First-principles data

With r2SCAN+rVV10, we obtain for the (001) facet of BaV2O6 (C2/m) a surface formation energy of 0.42 J m⁻².
Calculations on the (100) facet of C6H5OF (P21) with r2SCAN+rVV10 yield a surface formation energy of 0.20 J m⁻².
Calculations on the (111) facet of Ta3Co20B6 (Fm-3m) with DFT (r2SCAN) yield a surface formation energy of 2.63 J m⁻².
Calculations on the (100) facet of Cu2GaF6 (Pnnm) (terminated by 2 F over F) with DFT (r2SCAN) yield a surface formation energy of 0.37 J m⁻².